DFT results

crystalline Lu3Mg in contact with a-HfSiO4
functional: r2SCAN
remark: a learned potential made the glass; this method failed its lab check
effective gate work function φm,eff: 3.600 eV

orthorhombic PdAg5Zn6 [No. 71]
functional: r2SCAN
Re(ε) at 633 nm: -16
imaginary dielectric function ε2(633 nm): 2.1

In5Ga2Sn4 [P2/m]
functional: r2SCAN
imaginary part of the interband dielectric function at 3 eV: 6.0
imaginary part of the interband dielectric function at 5 eV: 1.2

tetragonal Sr2Cu3InGe4 [No. 115]
functional: r2SCAN
average Bader volume of Sr: 18.3 Å^3
average Bader volume of Cu: 16.4 Å^3
average Bader volume of In: 21.2 Å^3
average Bader volume of Ge: 22.6 Å^3

Li3Mn2TiSe6 [C2/m]
functional: r2SCAN
magnetization: 0.45 T
P(EF): 100 %

orthorhombic Cd3S2Te(010) [No. 43], 19.2 Å thin film
functional: HISS+SOC
VBM depth below vacuum: 6.36 eV

monoclinic Fe6Al8Si3Te8 [No. 13]
functional: r2SCAN
density: 4.89 g/cm^3
decomposition energy (negative if stable): 112 meV/atom
energy of cohesion: 3.87 eV per atom
electronic DOS g(EF): 0.11 per eV per atom

monoclinic Sr2CePaO6 [No. 14]
functional: r2SCAN
energy above the convex hull: 0.0 meV/atom
energy of cohesion: 6.68 eV per atom
density: 6.52 g/cm^3
spin-orbit-corrected formation energy per atom: -3.590 eV per atom

tetragonal ordered Cd0.25Zn0.75Se [No. 115], +1.5% (110) biaxial strain, out-of-plane dimension fixed
functional: Stillinger-Weber (force field)
minimum optical phonon frequency ω_min at the Γ point (imaginary modes negative): 66.18 1/cm

orthorhombic TiNiSi3 [No. 65]
functional: r2SCAN+rVV10
ΔEf: -0.44 eV per atom

tetragonal Sr2CaLaIr [No. 123]
functional: r2SCAN
5d-projected electron count per La site in the occupied bands: 2.3
mean energy of the filled lanthanum 5d states measured from the Fermi level: -1.69 eV
4f-projected electron count per La site in the occupied bands: 0.2
mean energy of the filled lanthanum 4f states measured from the Fermi level: -1.78 eV
5d-projected electron count per Ir site in the occupied bands: 8.4
mean energy of the filled iridium 5d states measured from the Fermi level: -2.19 eV

orthorhombic K2NaOCl [No. 38]
functional: r2SCAN+rVV10
Na quadrupolar coupling constant CQ (absolute value): 15.1 MHz
highest pure quadrupole resonance frequency of sodium: 7.56 MHz
electric field gradient Vzz at O: 2.54 ×10²¹ V/m²
O quadrupolar asymmetry parameter ηQ: 0.00
O quadrupolar coupling constant CQ (absolute value): 1.57 MHz
highest pure quadrupole resonance frequency of oxygen: 0.472 MHz

orthorhombic PbMg2O3 [No. 71]
functional: PBEsol
ΔEf: -2.08 eV per atom

tetragonal Sr2CoPtN [No. 123]
functional: r2SCAN
3d-projected electron count per Co site in the occupied bands: 7.7
mean energy of the filled cobalt 3d states measured from the Fermi level: -2.01 eV
5d-projected electron count per Pt site in the occupied bands: 9.6
mean energy of the filled platinum 5d states measured from the Fermi level: -2.06 eV
2p-projected electron count per N site in the occupied bands: 4.5
mean energy of the filled nitrogen 2p states measured from the Fermi level: -3.75 eV

Mg15Si [P-6m2]
functional: r2SCAN
remark: without LO-TO splitting
highest optical phonon frequency at Γ: 281 1/cm

rhombohedral TlBiSeS [No. 160]
functional: r2SCAN+rVV10
shortest Bi–S distance: 2.86 Å
shortest Bi–Se distance: 2.93 Å
shortest Tl–S distance: 3.14 Å